DFT results

DFT (r2SCAN) predicts that monoclinic intermetallic Nb$_{2}$W$_{3}$Mo$_{6}$ (C2/m) has a reflectance (450 nm) of 58 %, a reflectance (550 nm) of 59 %, a reflectance (633 nm) of 61 % and a reflectance (650 nm) of 62 %.
PET-OMat-S (machine-learned potential) gives orthorhombic manganese iron gallium germanide Mn$_{4}$Fe$_{2}$GaGe (Pmmm) (remark: doubtful: it relaxed to a cell whose proportions differ from the given one's by over 8%; without LO-TO splitting) a top optical phonon of 291 cm-1.
revTPSS predicts that tetragonal intermetallic Hf$_{3}$Mn$_{2}$Co (P4/mmm) has an energy of formation of -0.27 eV/atom.
DFT (r2SCAN) gives orthorhombic intermetallic VCrMn$_{3}$ (Cmcm) a nearest neighbours (Cr–Mn) of 2.62 Å and a nearest neighbours (V–Mn) of 2.63 Å.